Computed values

Y$_{4}$Al$_{4}$O$_{11}$ in P1 by r²SCAN => upper-bound estimate of the polarization reversal barrier E$_{b}$ 97.0 meV atom⁻¹, polar double-well depth (upper bound) 97.0 meV atom⁻¹, upper limit of the intrinsic coercive field 2768 MV/cm, energy of the nonpolar reference structure relative to the polar phase 97.0 meV atom⁻¹